{"compound": "tetragonal Ca2 Ir1 Pd3 Sb4", "space_group": "P4̄m2", "method": "r2SCAN meta-GGA", "σ_abs/V for a small spherical nanoparticle in water at λ = 400–700 nm [μm²/μm³]": 26, "σ_abs/V for a small spherical nanoparticle in water at λ = 700–1350 nm [μm²/μm³]": 5.9}